{"compound": "monoclinic Rb₃S₆Y₂Zr", "space_group": "C2/m, no. 12", "method": "r2SCAN+rVV10", "reflectance at 450 nm [%]": 18, "reflectance at 550 nm [%]": 16, "reflectance at 633 nm [%]": 14, "reflectance at 650 nm [%]": 13}